glassy silicon aluminum yttrium oxynitride (Al/(Si+Al+Y) = 0.34, Y/(Si+Al+Y) = 0.28, N/(N+O) = 0.31); DFT-r2SCAN (remark: a learned potential made the glass); formation energy per atom -2.625 eV/atom